compound; functional; remark; valence band discontinuity ΔEv (positive if higher in MoTeS) [eV]
Mo0.25W0.75S2 on MoTeS; r2SCAN+rVV10 with HSE06 band edges; this method failed a lab check: barrier for holes; -0.237